BaZn2P2 (No. 164)
functional: PBEsol
cell volume V (5 atoms): 106.8 Å³
volume per atom: 21.36 Å³

CoPt2 (No. 8)
functional: r2SCAN
unit cell volume: 170.5 Å³
number of atoms in the cell: 12

K2TaNbO6 (No. 225)
functional: r2SCAN
unit cell volume: 509.4 Å³
number of formula units Z: 4
volume per atom: 12.74 Å³

TiPd6Ge6 (No. 191)
functional: r2SCAN
volume of the unit cell (Z = 1): 209.9 Å³

icosahedral boron arsenide (B6As)
functional: PBEsol
volume of the conventional unit cell (hexagonal axes, 42 atoms): 386.0 Å³

Cs2TlTaS4 (No. 39)
functional: r²SCAN+rVV10
unit cell volume (32 atoms): 1060 Å³

CsNaFe2Si2O8 (P21)
functional: r²SCAN+U+rVV10
conventional cell volume: 406.6 Å³
number of formula units Z: 2

Zr4V8N7 (Cmm2)
functional: PBE
unit-cell volume: 445.4 Å³
number of formula units Z: 2

Ga4Te5Se (P1)
functional: HSE06
conventional cell volume (10 atoms): 312.8 Å³

KCN (Pmmn)
functional: r²SCAN-L
volume of the unit cell (6 atoms): 131.5 Å³

TiTaMoAl (Cmm2)
functional: PET-OMAD-S (machine-learned potential)
unit cell volume (Z = 2): 128.4 Å³

Lu2Ta5V3Fe20 (No. 119)
functional: r2SCAN
conventional cell volume: 820.2 Å³
number of atoms in the cell: 60

Al5PtCo2 (No. 139)
functional: PBEsol
conventional cell volume: 209.0 Å³
number of formula units Z: 2

sellaite (MgF2)
functional: PBE
conventional cell volume (Z = 2): 68.17 Å³

ScZrSi (No. 129)
functional: r²SCAN+rVV10
unit cell volume: 122.0 Å³
number of formula units Z: 2

Sr2PAt (No. 166)
functional: PET-MAD-S 1.6+D3(BJ) (machine-learned potential)
volume of the conventional unit cell (hexagonal axes, Z = 3): 430.4 Å³

Mg2Cd2HgTe2Se3 (No. 1)
functional: PBEsol
unit cell volume (10 atoms): 299.2 Å³
volume per atom: 29.92 Å³

RbCuMnN2 (No. 115)
functional: PBE
unit-cell volume: 83.66 Å³
number of atoms in the cell: 5

In2S3 (No. 166)
functional: PET-MAD-S 1.6+D3(BJ) (machine-learned potential)
unit cell volume (hexagonal axes): 363.0 Å³
number of formula units Z: 3

Ce2Co2SnGeH2 (No. 99)
functional: r2SCAN
volume of the unit cell: 124.5 Å³
number of formula units Z: 1

Sc4Pt3Ga (No. 160)
functional: r2SCAN
unit cell volume (hexagonal axes, Z = 3): 429.8 Å³

Co3Rh (No. 221)
functional: PET-OMat-S (machine-learned potential)
cell volume V (Z = 1): 47.50 Å³

RuCuAl4 (I422)
functional: PET-OMAD-S (machine-learned potential)
cell volume V (12 atoms): 180.9 Å³

SrPtO3 (No. 182)
functional: HSE06
unit-cell volume (10 atoms): 153.6 Å³

CaPdAl6 (No. 123)
functional: LAK
unit cell volume (Z = 1): 155.6 Å³
volume per atom: 19.45 Å³

Sr2TeBr2 (No. 166)
functional: vdW-DF-cx
unit cell volume (hexagonal axes, 15 atoms): 530.5 Å³

wurtzite ZnS
functional: r²SCAN+D3(BJ)-ATM
cell volume V: 77.47 Å³
number of atoms in the cell: 4

RbPO3 (P21/c)
functional: r2SCAN
unit-cell volume (20 atoms): 331.8 Å³
volume per atom: 16.59 Å³

La5TlSe2S2 (No. 8)
functional: PET-MAD-S 1.6 (machine-learned potential)
unit cell volume (Z = 2): 566.5 Å³

Ag4CuAuNb2Te8 (I-4m2)
functional: r2SCAN
unit cell volume: 1007 Å³
number of formula units Z: 2

PbHg2Zn2S5 (No. 44)
functional: r2SCAN
volume of the unit cell (20 atoms): 487.8 Å³

LaAl (Cmcm)
functional: revPBE+D3
unit cell volume: 400.8 Å³
number of atoms in the cell: 16
volume per atom: 25.05 Å³